Calculated properties

Pd2VSe4 (C2/m) | DFT-r2SCAN | unit cell volume 271.9 Å³ | number of formula units Z 2
PtIBr (P-1) | r2SCAN+rVV10 | unit cell volume (6 atoms) 184.4 Å³